Computed values

Task: estimate the r²SCAN result for Cu2HgSiS4 (Pmn21).
Answer: largest Pockels coefficient 3.33 pm/V, largest n3r 82.3 pm/V and largest n3r over the permittivity along the field 6.67 pm/V

Q: What does r2SCAN and r2SCAN+rVV10 give for MgCdSeS (P3m1)?
A: The largest Pockels coefficient is 1.77 pm/V, the largest n3r is 19.3 pm/V and the largest n3r over the permittivity along the field is 2.51 pm/V.

Q: What does r2SCAN and r2SCAN+rVV10 give for KSnAs (P6_3mc, #186)?
A: The largest Pockels coefficient is 5.97 pm/V, the largest n3r is 92.5 pm/V and the largest n3r over the permittivity along the field is 10.6 pm/V.

Task: estimate the r²SCAN result for RuAsP (Pmn21).
Answer: largest Pockels coefficient 2.31 pm/V, largest n3r 191 pm/V and largest n3r over the permittivity along the field 6.73 pm/V

Q: What does r²SCAN give for Mg2InPN4 (Pmn2_1, #31)?
A: The largest Pockels coefficient is 0.72 pm/V, the largest n3r is 7.37 pm/V and the largest n3r over the permittivity along the field is 0.74 pm/V.

Task: estimate the r2SCAN and r2SCAN+rVV10 result for CdSbP (C2, #5).
Answer: largest Pockels coefficient 3.90 pm/V, largest n3r 328 pm/V and largest n3r over the permittivity along the field 17.2 pm/V

Task: estimate the r²SCAN result for Sr3Ga3Ge2TaO14 (P321).
Answer: largest Pockels coefficient 0.75 pm/V, largest n3r 4.52 pm/V and largest n3r over the permittivity along the field 0.39 pm/V

Q: What does r2SCAN and r2SCAN+rVV10 give for Sr3SnSe4 (Pmm2, #25)?
A: The largest Pockels coefficient is 83.1 pm/V, the largest n3r is 1952 pm/V and the largest n3r over the permittivity along the field is 62.5 pm/V.